Crystal  Space group  Functional  Result
La3Pt  Pnma, No. 62  r2SCAN  distance to the convex hull 9 meV/atom; E_coh 5.06 eV per atom; N(EF) 0.84 per eV per atom; band-structure Sommerfeld coefficient γ_band 7.96 mJ/(mol K²); density 7.88 g/cm3; E_form (SOC) -0.684 eV per atom
HoNi4Au  F-43m, No. 216  r2SCAN  distance to the convex hull 16 meV/atom; N(EF) 0.83 per eV per atom; band-structure Sommerfeld coefficient γ_band 11.70 mJ/(mol K²); density 12.1 g/cm3; M_tot (excl. 4f) 1.36 μB per formula unit; E_form (SOC) -0.384 eV per atom
TaW5  C2/m, No. 12  r2SCAN  distance to the convex hull 0.0 meV/atom; E_coh 8.04 eV per atom; N(EF) 0.34 per eV per atom; band-structure Sommerfeld coefficient γ_band 4.86 mJ/(mol K²); density 18.8 g/cm3; E_form (SOC) -0.075 eV per atom
La5Ni2  C2/c, No. 15  r2SCAN  distance to the convex hull 2 meV/atom; E_coh 4.33 eV per atom; N(EF) 1.05 per eV per atom; band-structure Sommerfeld coefficient γ_band 17.29 mJ/(mol K²); density 6.60 g/cm3
Mg5ZrAu6  Immm  r2SCAN  distance to the convex hull 31 meV/atom; E_coh 3.49 eV per atom; N(EF) 0.38 per eV per atom; band-structure Sommerfeld coefficient γ_band 10.7 mJ/(mol K²); density 10.67 g/cm3; E_form (SOC) -0.607 eV per atom
Gd2Al3Ge4  Cmce, No. 64  r2SCAN  distance to the convex hull 45 meV/atom; E_coh 4.28 eV per atom; N(EF) 0.27 per eV per atom; band-structure Sommerfeld coefficient γ_band 5.58 mJ/(mol K²); density 6.52 g/cm3
Sc4Ga3  R-3, No. 148  r2SCAN  distance to the convex hull 76 meV/atom; E_coh 4.10 eV per atom; N(EF) 0.72 per eV per atom; band-structure Sommerfeld coefficient γ_band 11.83 mJ/(mol K²); density 4.74 g/cm3
Rh2InGe  Pmmn, No. 59  r2SCAN  distance to the convex hull 41 meV/atom; E_coh 4.79 eV per atom; N(EF) 0.35 per eV per atom; band-structure Sommerfeld coefficient γ_band 3.28 mJ/(mol K²); density 9.51 g/cm3